We ran r2SCAN+rVV10 on Ba5P4 (Cmce) and found that its electrons per atom (filled shells, Ba 5p) is 6.0, its band centre from the valence band top (filled shells, Ba 5p) is -13.28 eV, its electrons per atom (filled shells, P 3p) is 4.7 and its band centre from the valence band top (filled shells, P 3p) is -1.44 eV.

We ran r2SCAN+rVV10 on the silver hafnium telluride Ag$_2$HfTe$_3$ (C2/m) and found that its electrons per atom (filled shells, Ag 4d) is 9.8, its band centre from the valence band top (filled shells, Ag 4d) is -4.57 eV, its electrons per atom (filled shells, Hf 5d) is 2.9, its band centre from the valence band top (filled shells, Hf 5d) is -2.80 eV, its electrons per atom (filled shells, Te 5s) is 1.8 and its band centre from the valence band top (filled shells, Te 5s) is -11.31 eV.

We ran r²SCAN on Gd4Ga2O9 (P21/c) and found that its electrons per atom (filled shells, Gd 5d) is 1.1, its band centre from the valence band top (filled shells, Gd 5d) is -2.16 eV, its electrons per atom (filled shells, Gd 4f) is 7.1, its band centre from the valence band top (filled shells, Gd 4f) is -2.04 eV, its electrons per atom (filled shells, Ga 4s) is 0.5 and its band centre from the valence band top (filled shells, Ga 4s) is -5.30 eV.

When HfRuPtGa (I-4m2) is calculated with r²SCAN, the electrons per atom (filled shells, Hf 5d) is 2.9, the band centre from the Fermi level (filled shells, Hf 5d) is -3.37 eV, the electrons per atom (filled shells, Ru 4d) is 7.5, the band centre from the Fermi level (filled shells, Ru 4d) is -2.20 eV, the electrons per atom (filled shells, Pt 5d) is 8.8 and the band centre from the Fermi level (filled shells, Pt 5d) is -4.32 eV.

We ran r²SCAN on Tl4Si5O12 (C2/c) and found that its electrons per atom (filled shells, Tl 6s) is 1.8, its band centre from the valence band top (filled shells, Tl 6s) is -2.86 eV, its electrons per atom (filled shells, Tl 6p) is 0.6, its band centre from the valence band top (filled shells, Tl 6p) is -2.53 eV, its electrons per atom (filled shells, Si 3p) is 0.9 and its band centre from the valence band top (filled shells, Si 3p) is -5.56 eV.

We ran r2SCAN+rVV10 on C$_{32}$H$_{34}$N$_2$O$_2$S$_2$ (P$\bar{1}$) and found that its electrons per atom (filled shells, C 2p) is 2.8, its band centre from the valence band top (filled shells, C 2p) is -5.86 eV, its electrons per atom (filled shells, H 1s) is 0.7, its band centre from the valence band top (filled shells, H 1s) is -6.14 eV, its electrons per atom (filled shells, O 2p) is 4.6 and its band centre from the valence band top (filled shells, O 2p) is -4.53 eV.

When SnAsSe$_3$ (P6$_3$mc) is calculated with r2SCAN+rVV10, the electrons per atom (filled shells, Sn 5s) is 1.6, the band centre from the Fermi level (filled shells, Sn 5s) is -6.77 eV, the electrons per atom (filled shells, Sn 5p) is 2.0, the electrons per atom (filled shells, As 4s) is 1.9, the band centre from the Fermi level (filled shells, As 4s) is -10.71 eV and the electrons per atom (filled shells, As 4p) is 2.7.

We ran r2SCAN+rVV10 on C6H12CaO14P2 (P-1) and found that its electrons per atom (filled shells, H 1s) is 0.5, its band centre from the valence band top (filled shells, H 1s) is -6.63 eV, its electrons per atom (filled shells, C 2p) is 2.5, its band centre from the valence band top (filled shells, C 2p) is -4.74 eV, its electrons per atom (filled shells, P 3p) is 1.1 and its band centre from the valence band top (filled shells, P 3p) is -5.45 eV.

When intermetallic Sr$_2$MgCu (Amm2) is calculated with r²SCAN, the electrons per atom (filled shells, Cu 3d) is 9.9 and the band centre from the Fermi level (filled shells, Cu 3d) is -2.74 eV.

We ran r²SCAN on intermetallic LaPt$_4$In$_6$ (I$\bar{4}$2m) and found that its electrons per atom (filled shells, In 5s) is 1.2, its band centre from the Fermi level (filled shells, In 5s) is -5.81 eV, its electrons per atom (filled shells, In 5p) is 2.0 and its band centre from the Fermi level (filled shells, In 5p) is -3.27 eV.

We ran r²SCAN on intermetallic YHf$_2$Ga$_4$ (I4/mmm) and found that its electrons per atom (filled shells, Ga 4p) is 2.2 and its band centre from the Fermi level (filled shells, Ga 4p) is -2.92 eV.

We ran r²SCAN on HfNbMnCo (F-43m) and found that its electrons per atom (filled shells, Co 3d) is 7.7 and its band centre from the Fermi level (filled shells, Co 3d) is -2.41 eV.